DFT results

- rhombohedral Mg₂CdPuO₆ (space group R3): r2SCAN meta-GGA energy above the convex hull 50 meV per atom, E_coh per atom 4.95 eV atom⁻¹, density 6.83 g cm⁻³, spin-orbit-corrected formation energy per atom -2.502 eV atom⁻¹
- monoclinic CsTi₂Br₉ (space group P2/c): r²SCAN+rVV10 energy above the convex hull 2 meV per atom, E_coh per atom 3.49 eV atom⁻¹, density 4.25 g cm⁻³
- orthorhombic K₅FeO₄ (space group Pbca): r²SCAN+U energy above the convex hull 0.0 meV per atom, density 2.75 g cm⁻³
- orthorhombic AgHgSI (space group Pmma): r²SCAN+rVV10 energy above the convex hull 0.0 meV per atom, E_coh per atom 2.37 eV atom⁻¹, density 6.76 g cm⁻³, spin-orbit-corrected formation energy per atom -0.261 eV atom⁻¹; vs lab value: AgHgSI (high-temperature orthorhombic): density 6.67 g/cm³ (directly measured density)
- monoclinic C₁₁H₁₃N₅O₄ (space group P2₁): r²SCAN+rVV10 energy above the convex hull 263 meV per atom, E_coh per atom 4.80 eV atom⁻¹, density 1.60 g cm⁻³
- rhombohedral hafnium(IV) nitride (space group R-3m): r2SCAN meta-GGA energy above the convex hull 79 meV per atom, E_coh per atom 7.26 eV atom⁻¹, density 11.7 g cm⁻³, spin-orbit-corrected formation energy per atom -1.791 eV atom⁻¹; vs lab value: Hf3N4 (cubic (c-Hf3N4), I-43d): density 13.06 g/cm³
- monoclinic Rb₂KSbCl₆ (space group P2₁/c): r²SCAN+rVV10 energy above the convex hull 15 meV per atom, E_coh per atom 3.17 eV atom⁻¹, density 2.84 g cm⁻³, spin-orbit-corrected formation energy per atom -1.839 eV atom⁻¹
- orthorhombic RbGd₂CuS₄ (space group Cmcm): r2SCAN meta-GGA energy above the convex hull 0.0 meV per atom, E_coh per atom 4.95 eV atom⁻¹, density 5.13 g cm⁻³
- monoclinic BaSn(AsO₄)₂ (space group C2/m): r2SCAN meta-GGA energy above the convex hull 0.0 meV per atom, E_coh per atom 4.73 eV atom⁻¹, density 4.86 g cm⁻³, spin-orbit-corrected formation energy per atom -1.917 eV atom⁻¹
- rhombohedral YScIn₂O₆ (space group R3): r2SCAN meta-GGA energy above the convex hull 58 meV per atom, E_coh per atom 5.80 eV atom⁻¹, density 5.89 g cm⁻³
- C8H32Mg2N2O24 (space group P-1): r²SCAN+rVV10 energy above the convex hull 71 meV per atom, E_coh per atom 4.30 eV atom⁻¹, density 1.68 g cm⁻³
- monoclinic bismuth selenoiodide (space group P2₁/m): r²SCAN+rVV10 energy above the convex hull 8 meV per atom, E_coh per atom 2.72 eV atom⁻¹, density 6.40 g cm⁻³, spin-orbit-corrected formation energy per atom -0.389 eV atom⁻¹; vs lab value: BiSeI (Pnma): density 7.16 g/cm³ (298 K, X-ray), formation enthalpy -27.2 kcal/mol (vapour pressure measurement)